Calculated properties

At the Boltzmann equation in r²SCAN level, kesterite-type copper zinc tin selenide (temperature: 300) (remark: without scattering by electrons) shows a r2SCAN direction-averaged lattice thermal conductivity κL at 300 K of 7.2 W m⁻¹ K⁻¹, a lowest directional κL at 300 K (r2SCAN, phonon BTE) of 7.05 W m⁻¹ K⁻¹ and a ratio of κL in the most conductive direction to that in the least conductive at 300 K (Boltzmann transport, r²SCAN) of 1.06. In the lab, Cu2ZnSnSe4 (I-4) shows a thermal conductivity of 3.2 W/(m K).
At the Boltzmann equation in r²SCAN level, C2 Cs1 K1 Pd1 [P3m1] (temperature: 300) shows a r2SCAN direction-averaged lattice thermal conductivity κL at 300 K of 3.19 W m⁻¹ K⁻¹, a lowest directional κL at 300 K (r2SCAN, phonon BTE) of 0.71 W m⁻¹ K⁻¹, a ratio of κL in the most conductive direction to that in the least conductive at 300 K (Boltzmann transport, r²SCAN) of 11.56, a mean phonon Γ/ω at 300 K (r2SCAN BTE) of 6.64 % and a ratio of coherence conductivity κc to total lattice thermal conductivity κL at 300 K (BTE with the r2SCAN functional) of 5.59 %.